First-principles data

DFT-r2SCAN gives orthorhombic NaPd4P2 (Cmmm) a number of 4d electrons per palladium atom in filled states of 9.3, an occupied Pd 4d band center relative to the Fermi level of -3.15 eV, a number of 3p electrons per phosphorus atom in filled states of 3.6 and an occupied P 3p band center relative to the Fermi level of -4.78 eV.

DFT-r2SCAN gives tetragonal Ba2RhCu3Sb4 (P-4m2) a number of 5p electrons per barium atom in filled states of 6.0, an occupied Ba 5p band center relative to the Fermi level of -13.58 eV, a number of 4d electrons per rhodium atom in filled states of 8.6, an occupied Rh 4d band center relative to the Fermi level of -2.05 eV, a number of 3d electrons per copper atom in filled states of 9.8 and an occupied Cu 3d band center relative to the Fermi level of -3.15 eV.

r2SCAN+U gives monoclinic CuRuTeO6 (C2/c) a number of 5p electrons per tellurium atom in filled states of 1.2, a barycentre of the filled part of the Te 5p band referenced to the valence band edge Ev of -6.98 eV, a number of 2p electrons per oxygen atom in filled states of 4.9 and a barycentre of the filled part of the O 2p band referenced to the valence band edge Ev of -4.25 eV.

r2SCAN+rVV10 predicts that monoclinic C4H6N4O (P2_1/c) has a number of 2p electrons per nitrogen atom in filled states of 3.8 and a barycentre of the filled part of the N 2p band referenced to the valence band edge Ev of -5.34 eV.

DFT-r2SCAN gives BaAg2TiO4 (I222) a number of 2p electrons per oxygen atom in filled states of 5.0 and a barycentre of the filled part of the O 2p band referenced to the valence band edge Ev of -3.70 eV.

DFT-r2SCAN gives monoclinic Cu3MnSe2S2 (C2) a number of 3p electrons per sulfur atom in filled states of 4.9 and an occupied S 3p band center relative to the Fermi level of -3.65 eV.

DFT-r2SCAN predicts that orthorhombic SrRh3BAs (Cmcm) has a number of 4p electrons per arsenic atom in filled states of 3.6 and an occupied As 4p band center relative to the Fermi level of -4.35 eV.

DFT-r2SCAN predicts that tetragonal Ag9In2Ga (P4/mmm) has a number of 4s electrons per gallium atom in filled states of 1.5, an occupied Ga 4s band center relative to the Fermi level of -6.36 eV, a number of 4p electrons per gallium atom in filled states of 2.5 and an occupied Ga 4p band center relative to the Fermi level of -3.31 eV.

DFT-r2SCAN gives tetragonal Mg4HfZn5 (P4/mmm) a number of 5d electrons per hafnium atom in filled states of 3.8, an occupied Hf 5d band center relative to the Fermi level of -1.97 eV, a number of 3d electrons per zinc atom in filled states of 10 and an occupied Zn 3d band center relative to the Fermi level of -7.67 eV.

DFT-r2SCAN gives tetragonal SrAuZnGa2 (I-4m2) a number of 4p electrons per gallium atom in filled states of 2.9 and an occupied Ga 4p band center relative to the Fermi level of -2.62 eV.

DFT-r2SCAN gives orthorhombic GdY2PtAu2In3 (Amm2) a number of 5d electrons per platinum atom in filled states of 9.0, an occupied Pt 5d band center relative to the Fermi level of -3.43 eV, a number of 5d electrons per gold atom in filled states of 9.5, an occupied Au 5d band center relative to the Fermi level of -5.16 eV, a number of 5s electrons per indium atom in filled states of 1.2 and an occupied In 5s band center relative to the Fermi level of -5.93 eV.

r2SCAN+rVV10 predicts that Sr2SbI (R-3m) has a number of 5s electrons per antimony atom in filled states of 1.8, a barycentre of the filled part of the Sb 5s band referenced to the valence band edge Ev of -7.67 eV, a number of 5p electrons per antimony atom in filled states of 5.0, a barycentre of the filled part of the Sb 5p band referenced to the valence band edge Ev of -0.73 eV, a number of 5p electrons per iodine atom in filled states of 5.7 and a barycentre of the filled part of the I 5p band referenced to the valence band edge Ev of -4.01 eV.

DFT-r2SCAN predicts that tetragonal ScPdSn2 (I4/mmm) has a number of 5p electrons per tin atom in filled states of 2.7 and an occupied Sn 5p band center relative to the Fermi level of -3.36 eV.

DFT-r2SCAN gives CoNiZn2 (P4/mmm) a number of 3d electrons per cobalt atom in filled states of 7.9, an occupied Co 3d band center relative to the Fermi level of -2.44 eV, a number of 3d electrons per nickel atom in filled states of 9.1, an occupied Ni 3d band center relative to the Fermi level of -1.88 eV, a number of 3d electrons per zinc atom in filled states of 10 and an occupied Zn 3d band center relative to the Fermi level of -7.54 eV.

r2SCAN+rVV10 gives triclinic C26H24CdF2N8O10 (P-1) a number of 2p electrons per nitrogen atom in filled states of 3.5, a barycentre of the filled part of the N 2p band referenced to the valence band edge Ev of -5.48 eV, a number of 1s electrons per hydrogen atom in filled states of 0.6, a barycentre of the filled part of the H 1s band referenced to the valence band edge Ev of -6.19 eV, a number of 2p electrons per fluorine atom in filled states of 5.2 and a barycentre of the filled part of the F 2p band referenced to the valence band edge Ev of -6.39 eV.

DFT-r2SCAN predicts that Ca5(AsO4)3F (P-1) has a number of 4s electrons per arsenic atom in filled states of 0.5, a barycentre of the filled part of the As 4s band referenced to the valence band edge Ev of -7.47 eV, a number of 4p electrons per arsenic atom in filled states of 1.2, a barycentre of the filled part of the As 4p band referenced to the valence band edge Ev of -4.06 eV, a number of 2p electrons per oxygen atom in filled states of 5.1 and a barycentre of the filled part of the O 2p band referenced to the valence band edge Ev of -1.74 eV.

r2SCAN+U gives triclinic Cr7TiO12 (P1) a number of 3d electrons per chromium atom in filled states of 4.1, a barycentre of the filled part of the Cr 3d band referenced to the valence band edge Ev of -3.92 eV, a number of 3d electrons per titanium atom in filled states of 2.1, a barycentre of the filled part of the Ti 3d band referenced to the valence band edge Ev of -3.59 eV, a number of 2p electrons per oxygen atom in filled states of 5.0 and a barycentre of the filled part of the O 2p band referenced to the valence band edge Ev of -5.38 eV.

DFT-r2SCAN predicts that tetragonal LaNiZn2Ga (P4/mmm) has a number of 3d electrons per zinc atom in filled states of 10, an occupied Zn 3d band center relative to the Fermi level of -7.32 eV, a number of 4s electrons per gallium atom in filled states of 1.3, an occupied Ga 4s band center relative to the Fermi level of -6.46 eV, a number of 4p electrons per gallium atom in filled states of 2.5 and an occupied Ga 4p band center relative to the Fermi level of -2.72 eV.

r2SCAN+U+rVV10 gives triclinic C14H28CoN2O12 (P-1) a number of 2p electrons per carbon atom in filled states of 2.6, a barycentre of the filled part of the C 2p band referenced to the valence band edge Ev of -5.29 eV, a number of 2p electrons per oxygen atom in filled states of 4.9 and a barycentre of the filled part of the O 2p band referenced to the valence band edge Ev of -4.04 eV.

r2SCAN+rVV10 predicts that Ba4As2ICl (P2/m) has a number of 5p electrons per barium atom in filled states of 6.0, a barycentre of the filled part of the Ba 5p band referenced to the valence band edge Ev of -12.98 eV, a number of 4s electrons per arsenic atom in filled states of 1.8, a barycentre of the filled part of the As 4s band referenced to the valence band edge Ev of -8.36 eV, a number of 4p electrons per arsenic atom in filled states of 5.0 and a barycentre of the filled part of the As 4p band referenced to the valence band edge Ev of -0.42 eV.

r2SCAN+rVV10 gives monoclinic C10H10Cl4I2N2O2U (C2/m) a number of 5p electrons per iodine atom in filled states of 4.8, a barycentre of the filled part of the I 5p band referenced to the valence band edge Ev of -0.99 eV, a number of 3p electrons per chlorine atom in filled states of 5.5 and a barycentre of the filled part of the Cl 3p band referenced to the valence band edge Ev of -1.32 eV.

DFT-r2SCAN gives cubic Tb3Cu3Sb4 (I-43d) a number of 5p electrons per antimony atom in filled states of 3.8 and a barycentre of the filled part of the Sb 5p band referenced to the valence band edge Ev of -2.86 eV.

r2SCAN+U gives tetragonal Mg14NiVO16 (P4/mmm) a number of 3d electrons per nickel atom in filled states of 8.2, a barycentre of the filled part of the Ni 3d band referenced to the valence band edge Ev of -5.07 eV, a number of 3d electrons per vanadium atom in filled states of 3.6, a barycentre of the filled part of the V 3d band referenced to the valence band edge Ev of -1.10 eV, a number of 2p electrons per oxygen atom in filled states of 5.5 and a barycentre of the filled part of the O 2p band referenced to the valence band edge Ev of -4.97 eV.

r2SCAN+rVV10 predicts that PdTeSe3 (P-1) has a number of 4p electrons per selenium atom in filled states of 4.2 and a barycentre of the filled part of the Se 4p band referenced to the valence band edge Ev of -3.37 eV.